- Sc2(SeO3)3 (P63/m): r2SCAN maximum phonon wavenumber 946 cm-1, ⟨ωph⟩ 367 cm-1, equivalent Debye temperature for the first phonon frequency moment 704 K, width of the widest forbidden frequency range between phonon bands 151 cm-1, zero-point energy 68.3 meV per atom, heat capacity per unit mass at constant volume and 298 K 0.559 kJ/(kg K)